DFT results

crystal; symmetry; theory; result
CaY₂Cu₂Al₇ intermetallic; R3̄m; r2SCAN meta-GGA; "mean Bader atomic volume of calcium 14.0 Å^3; mean Bader atomic volume of yttrium 17.0 Å^3; mean Bader atomic volume of copper 22.7 Å^3; mean Bader atomic volume of aluminum 18.5 Å^3"
BiAsF₈; P2₁/m; r²SCAN+rVV10; "mean Bader atomic volume of bismuth 16.4 Å^3; mean Bader atomic volume of arsenic 5.0 Å^3; mean Bader atomic volume of fluorine 14.1 Å^3"
MnPdPtAl intermetallic; F4̄3m; r2SCAN meta-GGA; "mean Bader atomic volume of manganese 10.2 Å^3; mean Bader atomic volume of palladium 18.5 Å^3; mean Bader atomic volume of platinum 23.4 Å^3; mean Bader atomic volume of aluminum 6.2 Å^3"
mercury zinc fluoride HgZnF₅; C2/c; r2SCAN meta-GGA; "mean Bader atomic volume of mercury 15.9 Å^3; mean Bader atomic volume of zinc 7.9 Å^3; mean Bader atomic volume of fluorine 14.8 Å^3"
SnCs₂SeS₂; C2/m; r²SCAN+rVV10; "mean Bader atomic volume of cesium 40.0 Å^3; mean Bader atomic volume of tin 19.8 Å^3; mean Bader atomic volume of selenium 44.9 Å^3; mean Bader atomic volume of sulfur 37.6 Å^3"
Li4MnCr3(PO4)4; Pm; r²SCAN+U; "mean Bader atomic volume of lithium 3.2 Å^3; mean Bader atomic volume of manganese 10.5 Å^3; mean Bader atomic volume of chromium 10.8 Å^3; mean Bader atomic volume of phosphorus 2.8 Å^3; mean Bader atomic volume of oxygen 14.5 Å^3"
calcium tantalum oxide Ca₆TaO₈; Fm3̄m; r2SCAN meta-GGA; "mean Bader atomic volume of calcium 12.0 Å^3; mean Bader atomic volume of tantalum 9.9 Å^3; mean Bader atomic volume of oxygen 16.2 Å^3"
Y3RhPd; P-1; r2SCAN meta-GGA; "mean Bader atomic volume of yttrium 18.9 Å^3; mean Bader atomic volume of rhodium 33.2 Å^3; mean Bader atomic volume of palladium 30.4 Å^3"